First-principles data

r²SCAN+rVV10 gives Ag<sub>3</sub>SnTe<sub>2</sub> (silver tin telluride) in C2/m, #12 a field gradient Vzz (Sn) of -35.0 ×10²¹ V/m² and a field gradient's asymmetry (Sn) of 0.15. r²SCAN shifted to the HSE06 gap gives Li<sub>4</sub>PbTiO<sub>6</sub> (lithium lead titanium oxide) in C2, #5 a refractive index at 589 nm (perpendicular to the ab plane) of 2.05, a refractive index at 589 nm (along b) of 2.20 and a refractive index at 589 nm (along a) of 2.20. r²SCAN gives the Eu-Al-Sn compound EuAlSn in P6<sub>3</sub>/mmc, #194 a volume of 26.8 Å³ per atom. r²SCAN gives the La-Sc-Mg compound La<sub>5</sub>ScMg<sub>2</sub> in I4/mmm, #139 a largest spin moment within a sphere of 0.20 μB. optB88-vdW predicts that GaAl<sub>2</sub>BP<sub>4</sub> in P3m1, #156 has a calculated smallest direct gap of 0.848 eV. r²SCAN predicts that La2Ir3In5 in Cmc21 has a states at the Fermi level per eV per atom of its element (La 5d) of 0.60, a states at the Fermi level per eV per atom of its element (La 4f) of 0.086, a states at the Fermi level per eV per atom of its element (Ir 5d) of 0.44, a states at the Fermi level per eV per atom of its element (In 5s) of 0.045 and a states at the Fermi level per eV per atom of its element (In 5p) of 0.38. PBEsol predicts that CsLiZrF<sub>6</sub> (cesium lithium zirconium fluoride) in P312, #149 has a formation energy of -3.43 eV per atom. HSE06 gives Na<sub>3</sub>Sc<sub>3</sub>IrO<sub>8</sub> (sodium scandium iridium oxide) in R-3m, #166 a sizes of the largest moments within atomic spheres (Ir) of 0.53 μB. PBEsol with spin–orbit coupling predicts that TiP-type HfP in P63/mmc has a plasma energy of 2.9 eV, a root mean square Fermi speed of 0.50 ×10⁶ m/s, a coupling weighted logarithmic mean phonon energy of 17 meV, a coupling weighted root mean square phonon energy of 25 meV, a lambda times mean square phonon energy of 120 meV² and a phonon energy below which half of lambda lies of 15 meV. r²SCAN predicts that Sc<sub>Ba</sub> in LiBaP (lithium barium phosphide) in P-6m2, #187 (on 1 of 8 sublattice sites) has a net spin moment of the cell of 1 μB and a largest spin moment on one atom of 0.465 μB. r²SCAN predicts that the Sc-Ru-In compound ScRuIn in Cmcm, #63 has a mean Bader basin volume (Sc) of 11.6 Å³, a mean Bader basin volume (Ru) of 22.0 Å³ and a mean Bader basin volume (In) of 22.2 Å³. r²SCAN gives BaYbMg<sub>3</sub>F<sub>10</sub> (barium ytterbium magnesium fluoride) in P2<sub>1</sub>/c, #14 a volume of 12.4 Å³ per atom. r²SCAN+rVV10 predicts that the Ag-Au-Bi compound AgAuBi<sub>6</sub> in R-3, #148 has a permittivity at 633 nm (ε1) of -20 and a permittivity at 633 nm (ε2) of 27. r²SCAN+rVV10 predicts that Fm-3m ZrN(100) on Fd-3m Gd2Ti2O7(100) has a shortest distance across of 2.03 Å and an interface dipole of -2.78 eV. r²SCAN+rVV10 with HSE06 band edges predicts that the Sb<sub>2</sub>Te<sub>2</sub>Se(0001) [R-3m]/indium tantalate (010) [P2/c] heterojunction has a valence offset (film less substrate) of 2.90 eV and a conduction offset (film less substrate) of -2.25 eV. r²SCAN with spin–orbit coupling predicts that Sc<sub>3</sub>FeGa<sub>3</sub>Ge<sub>2</sub> (scandium iron gallium germanide) in P-62m, #189 has an orbital moments (spins along c, Sc) of -0.003 μB and an orbital moments (spins along a, Sc) of -0.001 μB.